CaAuIn5 (P4/mmm, no. 123) | r2SCAN | interband ε2 (3 eV): 13 | interband ε2 (5 eV): 2.9
Y2Pd3PtAl4 (P-4m2, no. 115) | r2SCAN | interband ε2 (0.5 eV): 92 | interband ε2 (0.75 eV): 41 | interband ε2 (1 eV): 24 | interband ε2 (1.25 eV): 17 | interband ε2 (1.5 eV): 15 | interband ε2 (2 eV): 8.1
BaPt2Ga (Pmmn) | r2SCAN | interband ε2 (3 eV): 8.5 | interband ε2 (5 eV): 5.1
Mg3Ni2PdIn3 (P-62m, no. 189) | r2SCAN | interband ε2 (3 eV): 18 | interband ε2 (5 eV): 4.8
ScW (P4/nmm, no. 129) | r2SCAN | interband ε2 (3 eV): 15 | interband ε2 (5 eV): 12
SrLaPdPt (Amm2) | r2SCAN | interband ε2 (3 eV): 11 | interband ε2 (5 eV): 6.1
Zr5AuSb3 (P63/mcm, no. 193) | r2SCAN | interband ε2 (0.5 eV): 66 | interband ε2 (0.75 eV): 48 | interband ε2 (1 eV): 35 | interband ε2 (1.25 eV): 29 | interband ε2 (1.5 eV): 22 | interband ε2 (2 eV): 18
MnRh3 (Pm-3m, no. 221) | r2SCAN | interband ε2 (0.5 eV): 160 | interband ε2 (0.75 eV): 97 | interband ε2 (1 eV): 76 | interband ε2 (1.25 eV): 58 | interband ε2 (1.5 eV): 44 | interband ε2 (2 eV): 28
SrPdGe3 (I4mm) | r2SCAN | interband ε2 (0.5 eV): 62 | interband ε2 (0.75 eV): 38 | interband ε2 (1 eV): 30 | interband ε2 (1.25 eV): 20 | interband ε2 (1.5 eV): 15 | interband ε2 (2 eV): 13
Sc3AgAu2 (P4/mmm) | r2SCAN | interband ε2 (0.5 eV): 64 | interband ε2 (0.75 eV): 23 | interband ε2 (1 eV): 9.3 | interband ε2 (1.25 eV): 5.9 | interband ε2 (1.5 eV): 6.3 | interband ε2 (2 eV): 5.1
Ni9S8 (Fm-3m, no. 225) | r2SCAN | interband ε2 (3 eV): 5.1 | interband ε2 (5 eV): 6.6
Fe2RhPt3 (Cmmm) | r2SCAN | interband ε2 (0.5 eV): 66 | interband ε2 (0.75 eV): 53 | interband ε2 (1 eV): 50 | interband ε2 (1.25 eV): 40 | interband ε2 (1.5 eV): 39 | interband ε2 (2 eV): 34
Sr6Ge2ON (Fm-3m, no. 225) | r2SCAN+rVV10 | interband ε2 (0.5 eV): 9.1 | interband ε2 (0.75 eV): 4.4 | interband ε2 (1 eV): 3.4 | interband ε2 (1.25 eV): 1.8 | interband ε2 (1.5 eV): 1.5 | interband ε2 (2 eV): 1.6
Li5Au2Tl (I4/mmm, no. 139) | r2SCAN | interband ε2 (0.5 eV): 81 | interband ε2 (0.75 eV): 47 | interband ε2 (1 eV): 31 | interband ε2 (1.25 eV): 33 | interband ε2 (1.5 eV): 25 | interband ε2 (2 eV): 10
Sr2PdAuP2 (P-6m2, no. 187) | r2SCAN | interband ε2 (3 eV): 6.9 | interband ε2 (5 eV): 6.7
HfCd2In (P4/mmm, no. 123) | r2SCAN | interband ε2 (3 eV): 14 | interband ε2 (5 eV): 12